DFT results

r²SCAN+SOC run on C16H12N2S (P-1) finished: valence-band spin splitting Δ_v = 0.00 meV, spin-splitting coefficient α_VB = 0.00 eV Å, spin splitting of the conduction band = 0.00 meV, CB spin-splitting coefficient α = 0.00 eV Å
r²SCAN+SOC run on RbAc2NpO6(O2) (P2/m) finished: valence-band spin splitting Δ_v = 0.00 meV, spin-splitting coefficient α_VB = 0.00 eV Å, spin splitting of the conduction band = 0.00 meV, CB spin-splitting coefficient α = 0.00 eV Å
r²SCAN+SOC run on CaICl (C2/m) finished: valence-band spin splitting Δ_v = 0.00 meV, spin-splitting coefficient α_VB = 0.00 eV Å, spin splitting of the conduction band = 0.00 meV, CB spin-splitting coefficient α = 0.00 eV Å
r²SCAN+SOC run on Ba2InAsTe5 (Cmc21) finished: valence-band spin splitting Δ_v = 130 meV, spin splitting of the conduction band = 12 meV, CB spin-splitting coefficient α = 0.60 eV Å
r²SCAN+SOC run on ilmenite-type CdGeO3 finished: valence-band spin splitting Δ_v = 0.00 meV, spin-splitting coefficient α_VB = 0.00 eV Å, spin splitting of the conduction band = 0.00 meV, CB spin-splitting coefficient α = 0.00 eV Å
r²SCAN+SOC run on RbLiTeS3 (Cmcm) finished: valence-band spin splitting Δ_v = 0.00 meV, spin-splitting coefficient α_VB = 0.00 eV Å, spin splitting of the conduction band = 0.00 meV, CB spin-splitting coefficient α = 0.00 eV Å
r²SCAN+SOC run on Rb2S2 (Immm) finished: valence-band spin splitting Δ_v = 0.00 meV, spin-splitting coefficient α_VB = 0.00 eV Å, spin splitting of the conduction band = 0.00 meV, CB spin-splitting coefficient α = 0.00 eV Å
r²SCAN+SOC run on Cs2TlSbO4 (I-4) finished: valence-band spin splitting Δ_v = 0.00 meV, spin splitting of the conduction band = 270 meV